Simulation summary

crystal, symmetry, case, theory, result, lab value
calcite calcium carbonate, -, under biaxial strain of -0.8% in the (0001) plane, DFT-PBEsol, lowest optical-branch frequency at the BZ center (negative for an imaginary mode) 94.32 cm-1, -
LiH2PO4, C2, -, r2SCAN+rVV10, ρ 2.25 g cm⁻³; formation energy ΔE_cp relative to the most competing phases 36 meV/atom; cohesive energy 4.60 eV per atom, LiH2PO4 (Pna21): density 2.03 g/cm³